Simulation summary

Calculations on A15 V<sub>3</sub>Sb with r2SCAN yield a magnetic moment of 0.00 μB per formula unit.
With PBE+rVV10L, we obtain for MnGa4 [Im-3m] a magnetic moment of 0.00 μB per formula unit.